Simulation summary

Task: estimate the r2SCAN result for T2-phase sodium niobate.
Answer: unit cell volume (Z = 2) 118.9 Å³

Task: estimate the PBE result for GaAl<sub>2</sub>AsSb<sub>2</sub> (space group Imm2).
Answer: unit cell volume 336.6 Å³ and number of formula units Z 2

Q: What does PET-OMat-S (machine-learned potential) give for MnCo<sub>7</sub> (space group P4/mmm)?
A: The unit cell volume is 88.39 Å³ and the number of formula units Z is 1.

Q: What does r2SCAN give for Y<sub>4</sub>Ru<sub>2</sub>Cu (space group R-3m)?
A: The unit cell volume (hexagonal axes) is 469.8 Å³ and the number of formula units Z is 3.

Task: estimate the HISS result for Ba<sub>2</sub>CoPtN (space group P4/mmm).
Answer: unit cell volume (5 atoms) 116.8 Å³

Q: What does PBEsol give for KAu<sub>2</sub>PSe<sub>4</sub> (space group I222)?
A: The unit cell volume is 429.9 Å³ and the number of formula units Z is 2.

Q: What does PBEsol give for Ba2TiPbO6 (space group P4/mmm)?
A: The unit cell volume is 141.4 Å³ and the number of atoms in the cell is 10.

Task: estimate the r2SCAN result for Ti<sub>3</sub>Cu<sub>4</sub>Al<sub>2</sub> (space group P-3m1).
Answer: unit cell volume (9 atoms) 125.2 Å³ and volume per atom 13.91 Å³

Task: estimate the r2SCAN result for Ca<sub>7</sub>Bi<sub>2</sub>SiO<sub>6</sub> (space group Ccce).
Answer: unit cell volume 1194 Å³ and number of formula units Z 4

Q: What does r2SCAN give for ZnCd<sub>2</sub>F<sub>2</sub>Br<sub>4</sub> (space group Immm)?
A: The unit cell volume (18 atoms) is 496.8 Å³ and the volume per atom is 27.60 Å³.

Task: estimate the PBEsol result for NaLiCdO<sub>2</sub> (space group P3m1).
Answer: unit cell volume (5 atoms) 62.20 Å³

Task: estimate the r2SCAN result for LiEuBO<sub>3</sub> (space group C2/m).
Answer: unit cell volume 261.1 Å³ and number of atoms in the cell 24

Task: estimate the r2SCAN result for Ba<sub>3</sub>InN (space group C2/m).
Answer: unit cell volume 725.4 Å³, number of atoms in the cell 20 and volume per atom 36.27 Å³

Q: What does r²SCAN+U+rVV10 give for Ni<sub>14</sub>O<sub>13</sub>F<sub>2</sub> (space group R-3m)?
A: The unit cell volume (hexagonal axes, 87 atoms) is 807.4 Å³.

Task: estimate the vdW-DF-cx result for La<sub>2</sub>PoI<sub>2</sub> (space group P-3m1).
Answer: unit cell volume 194.1 Å³ and number of formula units Z 1

Q: What does PBE give for ordered Zr<sub>0.5</sub>Ti<sub>0.5</sub>O<sub>2</sub> (space group P2<sub>1</sub>/m)?
A: The unit cell volume (12 atoms) is 134.2 Å³.

Task: estimate the MS2 result for A15 trichromium silicide.
Answer: unit cell volume (8 atoms) 89.68 Å³

Task: estimate the r²SCAN+rVV10 result for KSb$_2$SnTi$_3$ (space group #164).
Answer: unit cell volume 351.7 Å³, number of atoms in the cell 14 and volume per atom 25.12 Å³

Task: estimate the r2SCAN result for Li<sub>4</sub>AuTl<sub>3</sub> (space group P4/mmm).
Answer: unit cell volume 151.9 Å³ and number of atoms in the cell 8

Task: estimate the SG4 result for Pb2SeTe (space group P-3m1).
Answer: unit cell volume (8 atoms) 305.7 Å³

Q: What does vdW-DF3-opt2 give for caesium sulfate (space group Pnma)?
A: The unit cell volume is 551.9 Å³ and the number of atoms in the cell is 28.

Task: estimate the PBEsol result for VMoNi<sub>14</sub> (space group Imm2).
Answer: unit cell volume (Z = 2) 343.5 Å³

Q: What does rVV10 give for FePb<sub>2</sub>C<sub>6</sub>N<sub>6</sub> (space group P-3)?
A: The unit cell volume is 243.5 Å³, the number of atoms in the cell is 15 and the volume per atom is 16.24 Å³.

Task: estimate the HSE06 result for CaAl<sub>2</sub>SiN<sub>4</sub> (space group I-42m).
Answer: unit cell volume 177.8 Å³ and number of formula units Z 2